Simulation summary

crystal; space group; theory; result
cadmium pyrovanadate (Cd2V2O7); P-1; r2SCAN; "closest V–O contact distance 1.67 Å; closest Cd–O contact distance 2.24 Å"
Pt2Ag3Au4; C2/m; r2SCAN; "closest Pt–Au contact distance 2.80 Å; closest Pt–Ag contact distance 2.82 Å; smallest silver–silver separation d_min 2.83 Å"